Computed values

Crystal & Space group & System & Theory & Remark & Result & measured \\
\hline
Ti4CNS2 & P-3m1, No. 164 & - & DFT-r2SCAN & - & formation energy -1.59 eV/atom & - \\
Y3CoPt & P2_1/c, No. 14 & - & DFT-r2SCAN & - & states at Fermi level with spin-orbit coupling 0.76 per eV per atom; cohesive energy with spin-orbit coupling 4.93 eV/atom & - \\
WOI3 & P4_2/mnm, No. 136 & - & r²SCAN+U+rVV10 & - & gap slope with pressure 16.6 meV/GPa; calculated gap slope with log volume -0.29 eV; calculated least direct gap slope with log volume 0.07 eV; log moment slope with log volume 0.47; hydrostatic bulk modulus 17.4 GPa & - \\
ZrVF6 & Fm-3m, No. 225 & - & r²SCAN+U & - & quadrupole coupling size (V) 0.021 MHz; highest NQR line (V) 0.005 MHz; field gradient Vzz (F) 6.55 ×10²¹ V/m²; field gradient's asymmetry (F) 0.00 & - \\
YRu3Si2 & P6/mmm, No. 191 & - & DFT-r2SCAN & - & calculated band gap 0.00 eV & - \\
NiScIO6 & P-31c, No. 163 & - & DFT-r2SCAN & - & field gradient Vzz (O) 14.5 ×10²¹ V/m²; field gradient's asymmetry (O) 0.45; quadrupole coupling size (O) 9.00 MHz; highest NQR line (O) 2.60 MHz & - \\
Th2Zn2In & Cmmm, No. 65 & - & DFT-r2SCAN & - & field gradient Vzz (Th) 8.11 ×10²¹ V/m²; field gradient's asymmetry (Th) 0.88; quadrupole coupling size (Th) 610 MHz; highest NQR line (Th) 164 MHz; field gradient Vzz (Zn) -2.37 ×10²¹ V/m²; field gradient's asymmetry (Zn) 0.88 & - \\
mullite-type Bi2Fe2Al2O9 & - & - & r²SCAN+U & - & shear modulus 61 GPa; Young's modulus 151 GPa & - \\
Zr5Mo & C2/m, No. 12 & +2.4% biaxial strain parallel to (001), zero out-of-plane strain & PET-OMat-S (machine-learned potential) & - & energy relative to the unstrained cell 14.58 meV/atom; mean in-plane stress, positive in tension 4.316 GPa & - \\
Rh3Sb & Pm-3m & - & DFT-r2SCAN & - & shear modulus 113 GPa; Young's modulus 291 GPa & - \\
SnB2O3F2 & P31m, No. 157 & - & DFT-r2SCAN & - & formation energy -2.52 eV/atom & - \\
SrPdSnSb & Cmcm, No. 63 & - & r²SCAN+rVV10 & - & electrons per atom (filled shells, Pd 4d) 9.4; band centre from the Fermi level (filled shells, Pd 4d) -3.51 eV; electrons per atom (filled shells, Sn 5s) 1.5; band centre from the Fermi level (filled shells, Sn 5s) -7.50 eV; electrons per atom (filled shells, Sn 5p) 2.9; band centre from the Fermi level (filled shells, Sn 5p) -2.90 eV & - \\
Tl2Cu2Zr3S8 & C2/m, No. 12 & - & DFT-r2SCAN & - & net magnetic moment 0.00 μB/atom & - \\
Ta2W4Mo & R-3m, No. 166 & - & DFT-r2SCAN & - & mean interband ε2 from 800 to 2500 nm 39 & - \\
HfZr4O & C2/c & - & DFT-r2SCAN & - & mean Bader basin volume (Hf) 26.4 Å³; mean Bader basin volume (Zr) 20.4 Å³; mean Bader basin volume (O) 10.2 Å³ & - \\
double perovskite Sr2ZnMoO6 & I4/m, No. 87 & - & DFT-HSE06 & - & electronic permittivity 4.47; refractive index 2.12; birefringence 0.004; reflectance below the gap 0.128; electronic polarisability 15.9 Å³ per formula unit & - \\
K4RhO5 & I4, No. 79 & - & r²SCAN shifted to the HSE06 gap & - & calculated onset above band gap 0.09 eV; onset of direct absorption at 10 per μm 2.27 eV; direct absorption at 589 nm 0.00 per μm; efficiency of an ideal solar cell 0.5 μm thick by direct absorption 17.6 % & - \\
Ba2Pd2TeSe & C2/m, No. 12 & - & DFT-r2SCAN & - & highest zone-centre vibration of the computed cell 159.8 cm⁻¹; energy of mixing from BaPdTe and BaPdSe in the P63/mmc structure 9.378 meV/atom & - \\
Tl2SiS3 & P-1, No. 2 & S(Tl), 2i site at (0.06, 0.11, 0.17), under the growth conditions most favorable for the defect & r²SCAN+rVV10 with HSE06 band edges & - & formation energy with Fermi level at valence band top (charge +1) 0.39 eV; formation energy with Fermi level at valence band top (charge -1) 2.27 eV & - \\
C10H16MgO14 & P2/m & - & r²SCAN+rVV10 shifted to the HSE06 gap & - & refractive index at long wavelengths 1.67; electronic permittivity 2.78; refractive index at 589 nm 1.70; birefringence at long wavelengths 0.337; birefringence at 589 nm 0.374; Abbe number 24 & - \\
Y3MnB7 & Cmcm, No. 63 & - & DFT-r2SCAN & metallic, and in good metals electrons carry most of the heat & bulk over shear modulus 1.09; longitudinal sound speed 8.35 km/s; transverse sound speed 5.36 km/s; mean sound speed 5.89 km/s; Debye temperature 777 K; minimum lattice thermal conductivity 2.1 W/(m K) & - \\
Nb2Ir2InBi & I-42d & - & DFT-r2SCAN & - & elastic constant (C11) 259 GPa; elastic constant (C12) 130 GPa; elastic constant (C13) 129 GPa; elastic constant (C33) 254 GPa; elastic constant (C44) 63.5 GPa; elastic constant (C66) 65.1 GPa & - \\
Mn3Fe & P4/mmm, No. 123 & - & DFT-r2SCAN & - & resistivity times mean free path along worst axis 19.9 ×10⁻¹⁶ Ω m²; spin polarisation of current -34 % & - \\
Ca3Ti2O7 & I4/mmm, No. 139 & - & DFT-r2SCAN & has imaginary modes & electronic permittivity 4.95; refractive index 2.22; birefringence 0.015; reflectance below the gap 0.144; electronic polarisability 19.5 Å³ per formula unit; highest polar longitudinal frequency 826 cm-1 & Ca3Ti2O7 (Cmc21): refractive index = 2.16 (at 589 nm, along c) \\
orthorhombic Ge2ON2 (110)/layered perovskite Ca3Ti2O7 (110) & - & - & r²SCAN+rVV10 with HSE06 band edges & - & valence offset (film less substrate) -0.0273 eV; conduction offset (film less substrate) 0.399 eV & - \\
Cs4PdTe2Cl2 & Cmmm & - & r²SCAN+rVV10 & - & calculated band gap 0.85 eV & - \\
TlPuH2Br8 & P-1 & - & r²SCAN+rVV10 & - & bulk modulus 11 GPa & - \\
C4H4CdN4O6 & P2_1/c, No. 14 & - & r²SCAN+rVV10 & - & shear modulus 5.8 GPa; Young's modulus 16.1 GPa; Poisson ratio 0.39; density 2.56 g/cm³; hydrostatic bulk modulus 23.1 GPa; universal anisotropy index 5.1 & - \\
La3Ni6Rh2Pt & R-3m & - & DFT-r2SCAN & - & net magnetic moment 0.20 μB/atom & - \\
Fe4Pd15Cu & P4/mmm, No. 123 & - & r²SCAN + SOC & - & magnetic anisotropy constant -0.22 MJ/m³; magnetic anisotropy energy -0.098 meV per magnetic atom; spin magnetisation 0.76 T & - \\
Ba8RhP3Cl4 & R-3m, No. 166 & - & r²SCAN+rVV10 & - & field gradient Vzz (Rh) 0.00 ×10²¹ V/m²; field gradient Vzz (P) 1.58 ×10²¹ V/m²; field gradient's asymmetry (P) 0.05 & - \\
SrMn2Sb2 & P-3m1, No. 164 & - & r²SCAN + SOC & - & magnetic anisotropy constant -0.95 MJ/m³; magnetic anisotropy energy -0.41 meV per magnetic atom & - \\